Computed values

- PdPtSb2 [P-3m1, trigonal]: DFT-r2SCAN average DOS within approximately ±0.4 eV of the Fermi level 0.463 states/eV per atom, largest normal-mode wavenumber at the simulation cell's Brillouin-zone center 182.1 cm^-1
- Ti3Mg in contact with a-Al2O3: r2SCAN with HSE06 band edges (remark: a learned potential made the glass; doubtful) E_F − E_v at the interface 4.73 eV
- CaYIr [F-43m], (110) surface, 7.1 Å film: DFT-r2SCAN average distance from each atom to its closest neighbor 2.804 Å, extent of the slab's atomic coordinates along the surface normal 5.206 Å, min. internuclear distance 2.703 Å
- CuFeO [P4/nmm, tetragonal]: DFT-r2SCAN reflectivity (450 nm) 49 %, reflectivity (550 nm) 40 %, reflectivity (633 nm) 48 %, reflectivity (650 nm) 52 %
- CuScF5 [C2/c, monoclinic], T = 300 K: DFT-r2SCAN κ_L ∥ a (within one 100 nm grain) 4.5 W/(m K), κ_L along b in a single 100 nm grain 1.9 W/(m K), intragranular κ_lat along the c axis (grain size 100 nm) 3.8 W/(m K)
- ZnMnTe2 [P-4m2, tetragonal]: r2SCAN + spin-orbit coupling magnetocrystalline anisotropy energy per unit volume -0.21 MJ/m³, magnetic anisotropy energy (MAE) -0.16 meV per magnetic atom
- Sc3Fe2Ga6 [Pnma]: DFT-r2SCAN max. atomic-sphere spin moment m_s 2.53 μB, stabilization energy of the best altermagnetic state over the best competing magnetic state -12 meV per magnetic atom
- bulk 2H-tungsten diselenide, Ga hopping between interstitial positions, 1+ charge state: DFT-r2SCAN (remark: r2SCAN's barrier changed by -0.13 eV from the smaller supercell to the larger, so it may not be converged in the cell's size) ΔE_m for migration in the (0 0 1) plane 1.36 eV, upper limit of the migration energy for three-dimensional diffusion 4.17 eV
- GaAlSSe2 [Cc, monoclinic], biaxially strained by -4.5% in the (001) plane: OFR2 atomic volume 21.7 Å3/atom
- (010) MgMnZn6 surface [Amm2, orthorhombic], 8.3 Å slab: DFT-HSE06 (remark: doubtful: it includes the strain energy of another functional's geometry) E_surf 0.94 J/m2
- Ba2ZnOsO6 [Fm-3m, cubic]: DFT-r2SCAN reflectivity (450 nm) 29 %, reflectivity (550 nm) 21 %, reflectivity (633 nm) 19 %, reflectivity (650 nm) 18 %
- NiPt3 [P4/mmm], (001) surface, ending in Pt over Ni: DFT-r2SCAN WF 5.49 eV